Computed values

Compound	Space group	Theory	Result
Cd4S3Te	Cm	Stillinger-Weber (force field)	unit cell volume (16 atoms) 430.1 Å³
Ce3V2N6	I4/mmm	r2SCAN meta-GGA	unit cell volume 283.1 Å³; number of atoms in the cell 22
InRh5EuAs2	P4/mmm	r2SCAN meta-GGA	conventional cell volume 151.2 Å³; number of formula units Z 1
Mg4Te2SSe	Pmm2	DFT (PBEsol)	unit cell volume 228.1 Å³; number of atoms in the cell 8; volume per atom 28.51 Å³
Co6YbGe6	P6/mmm	r2SCAN meta-GGA	unit cell volume (13 atoms) 174.2 Å³
Ti2S3Te	P3m1	HSE06+D3(BJ)	cell volume V 116.9 Å³; number of atoms in the cell 6
NbYN2	P6_3/mmc	r2SCAN meta-GGA	unit-cell volume 97.36 Å³; number of atoms in the cell 8
Ti3Zr3Ge2Sb	P-62m	DFT (PBEsol)	unit cell volume (Z = 1) 166.0 Å³
Au3InSb	Pmmn	DFT (PBEsol)	volume of the conventional unit cell 207.3 Å³; number of formula units Z 2
MoNa4O5	P-1	r2SCAN meta-GGA	unit cell volume (Z = 2) 237.8 Å³
Ge3Si4C7	R3m	r2SCAN+rVV10+SOC	volume of the unit cell (hexagonal axes, 42 atoms) 460.1 Å³
Sn4SSe2Te	R3m	PET-MAD-S 1.6 (machine-learned potential)	unit cell volume (hexagonal axes, 24 atoms) 682.3 Å³
SnZrCaPbO6	F-43m	DFT (PBE)	unit cell volume 561.0 Å³; number of atoms in the cell 40
BeB2S4	P-42m	HSEsol	cell volume (7 atoms) 94.64 Å³; volume per atom 13.52 Å³
In2BP3O12	P63/m	r2SCAN meta-GGA	unit-cell volume 454.0 Å³; number of formula units Z 2; volume per atom 12.61 Å³
Sc4SnS3	Cmmm	r2SCAN meta-GGA	unit cell volume (16 atoms) 313.5 Å³